Calculated properties

crystal & symmetry & theory & lightness in the CIE L*a*b* color space & a* coordinate in CIELAB color space & CIE b* & CIE 1976 a,b chroma \\
\hline
TaV2N & C2/m & r²SCAN & 80 & 0.00 & 2 & 2 \\